crystal; case; theory; Seebeck coefficient (1e+18 cm⁻³ doping, 300 K) [uV/K]; Seebeck coefficient (1e+19 cm⁻³ doping, 300 K) [uV/K]; Seebeck coefficient (1e+20 cm⁻³ doping, 300 K) [uV/K]
behoite (beryllium hydroxide); CB electrons; r2SCAN+SOC; -413; -221; -73